First-principles data

the (010) EuCsBr3 surface (space group Pnma) (top layer half a layer of CsBr, then Br) was studied in r2SCAN+rVV10, where its γ_surf equals 0.4 J m⁻².